DFT results

[MACE-MPA-0 (machine-learned potential)] aluminium monoxycarbide (Al₂CO) in R3̄m, (112̄0) in-plane biaxial strain of +2%: lowest zone-center optical phonon frequency (negative if imaginary) = 117.2 cm^-1
[HISS] AgCuF₆ in R3̄: volume per atom = 13 Å³/atom